Computed values

Zr2SeS3 (C2/m), holes
functional: HSE06 with spin–orbit coupling
600 K Seebeck coefficient when doped to 1e+18 carriers per cubic centimeter: 608 μV K⁻¹
600 K Seebeck coefficient when doped to 1e+19 carriers per cubic centimeter: 413 μV K⁻¹
600 K Seebeck coefficient when doped to 1e+20 carriers per cubic centimeter: 233 μV K⁻¹
600 K Seebeck coefficient when doped to 1e+21 carriers per cubic centimeter: 84 μV K⁻¹

Mg4 N12 P6 Te1 (I-43m, cubic), holes
functional: r2SCAN with spin–orbit coupling
600 K Seebeck coefficient when doped to 1e+18 carriers per cubic centimeter: 746 μV K⁻¹
600 K Seebeck coefficient when doped to 1e+19 carriers per cubic centimeter: 548 μV K⁻¹
600 K Seebeck coefficient when doped to 1e+20 carriers per cubic centimeter: 351 μV K⁻¹
600 K Seebeck coefficient when doped to 1e+21 carriers per cubic centimeter: 160 μV K⁻¹

RbSb4F13 (I4/m), electrons
functional: HSE06 with spin–orbit coupling
600 K Seebeck coefficient when doped to 1e+18 carriers per cubic centimeter: -699 μV K⁻¹
600 K Seebeck coefficient when doped to 1e+19 carriers per cubic centimeter: -500 μV K⁻¹
600 K Seebeck coefficient when doped to 1e+20 carriers per cubic centimeter: -304 μV K⁻¹
600 K Seebeck coefficient when doped to 1e+21 carriers per cubic centimeter: -119 μV K⁻¹

talc (Mg3Si4O10(OH)2) (P-1, triclinic), CB electrons
functional: HSE06 with spin–orbit coupling
600 K Seebeck coefficient when doped to 1e+18 carriers per cubic centimeter: -490 μV K⁻¹
600 K Seebeck coefficient when doped to 1e+19 carriers per cubic centimeter: -295 μV K⁻¹
600 K Seebeck coefficient when doped to 1e+20 carriers per cubic centimeter: -122 μV K⁻¹

InGa2AlS6 (C2/c), holes
functional: HSE06 with spin–orbit coupling
600 K Seebeck coefficient when doped to 1e+18 carriers per cubic centimeter: 723 μV K⁻¹
600 K Seebeck coefficient when doped to 1e+19 carriers per cubic centimeter: 524 μV K⁻¹
600 K Seebeck coefficient when doped to 1e+20 carriers per cubic centimeter: 326 μV K⁻¹
600 K Seebeck coefficient when doped to 1e+21 carriers per cubic centimeter: 129 μV K⁻¹

InGa3Sb4 (P-43m), electrons
functional: r2SCAN with spin–orbit coupling
remark: The undoped crystal's own electrons and holes change the coefficient by 10 μV/K or more up to 10¹⁸ per cm³ at 600 K and up to 10¹⁹ at 900 K, and the second set's often at heavier doping and lower temperature too. Those values hang on the gap, and on giving electrons and holes the same relaxation time. r2SCAN can close a real gap
600 K Seebeck coefficient when doped to 1e+18 carriers per cubic centimeter: -108 μV K⁻¹
600 K Seebeck coefficient when doped to 1e+19 carriers per cubic centimeter: -166 μV K⁻¹
600 K Seebeck coefficient when doped to 1e+20 carriers per cubic centimeter: -128 μV K⁻¹

Ba6 F1 Ge2 N1 (P21/c, monoclinic), holes
functional: r2SCAN with spin–orbit coupling
remark: The undoped crystal's own electrons and holes change the coefficient by 10 μV/K or more up to 10¹⁸ per cm³ at 600 K and up to 10¹⁹ at 900 K, and the second set's often at heavier doping and lower temperature too. Those values hang on the gap, and on giving electrons and holes the same relaxation time. r2SCAN usually makes a gap too narrow. HSE06 gives these bands a gap of 0.78 eV
600 K Seebeck coefficient when doped to 1e+18 carriers per cubic centimeter: 545 μV K⁻¹
600 K Seebeck coefficient when doped to 1e+19 carriers per cubic centimeter: 498 μV K⁻¹
600 K Seebeck coefficient when doped to 1e+20 carriers per cubic centimeter: 305 μV K⁻¹
600 K Seebeck coefficient when doped to 1e+21 carriers per cubic centimeter: 125 μV K⁻¹

gallium(II) sulfide (R-3m, rhombohedral), CB electrons
functional: HSE06 with spin–orbit coupling
600 K Seebeck coefficient when doped to 1e+18 carriers per cubic centimeter: -627 μV K⁻¹
600 K Seebeck coefficient when doped to 1e+19 carriers per cubic centimeter: -429 μV K⁻¹
600 K Seebeck coefficient when doped to 1e+20 carriers per cubic centimeter: -237 μV K⁻¹
600 K Seebeck coefficient when doped to 1e+21 carriers per cubic centimeter: -90 μV K⁻¹

As2 Mg1 Zn2 (P-3m1, trigonal), holes
functional: r2SCAN with spin–orbit coupling
remark: The undoped crystal's own electrons and holes change the coefficient by 10 μV/K or more up to 10¹⁹ per cm³ at 600 K and up to 10²⁰ at 900 K, and the second set's often at heavier doping and lower temperature too. Those values, of which some even have their sign reversed, hang on the gap, and on giving electrons and holes the same relaxation time. r2SCAN usually makes a gap too narrow. HSE06 gives these bands a gap of 0.58 eV
600 K Seebeck coefficient when doped to 1e+18 carriers per cubic centimeter: -113 μV K⁻¹
600 K Seebeck coefficient when doped to 1e+19 carriers per cubic centimeter: 348 μV K⁻¹
600 K Seebeck coefficient when doped to 1e+20 carriers per cubic centimeter: 203 μV K⁻¹
600 K Seebeck coefficient when doped to 1e+21 carriers per cubic centimeter: 81 μV K⁻¹

elpasolite Cs2NaHoCl6, CB electrons
functional: r2SCAN with spin–orbit coupling
600 K Seebeck coefficient when doped to 1e+18 carriers per cubic centimeter: -720 μV K⁻¹
600 K Seebeck coefficient when doped to 1e+19 carriers per cubic centimeter: -522 μV K⁻¹
600 K Seebeck coefficient when doped to 1e+20 carriers per cubic centimeter: -327 μV K⁻¹
600 K Seebeck coefficient when doped to 1e+21 carriers per cubic centimeter: -149 μV K⁻¹

Rb2 S3 Si1 (C2/m, monoclinic), holes
functional: HSE06 with spin–orbit coupling
600 K Seebeck coefficient when doped to 1e+18 carriers per cubic centimeter: 755 μV K⁻¹
600 K Seebeck coefficient when doped to 1e+19 carriers per cubic centimeter: 556 μV K⁻¹
600 K Seebeck coefficient when doped to 1e+20 carriers per cubic centimeter: 359 μV K⁻¹
600 K Seebeck coefficient when doped to 1e+21 carriers per cubic centimeter: 169 μV K⁻¹

molybdenum dinitride (P63/mmc, hexagonal), CB electrons
functional: HSE06 with spin–orbit coupling
600 K Seebeck coefficient when doped to 1e+18 carriers per cubic centimeter: -725 μV K⁻¹
600 K Seebeck coefficient when doped to 1e+19 carriers per cubic centimeter: -527 μV K⁻¹
600 K Seebeck coefficient when doped to 1e+20 carriers per cubic centimeter: -329 μV K⁻¹
600 K Seebeck coefficient when doped to 1e+21 carriers per cubic centimeter: -141 μV K⁻¹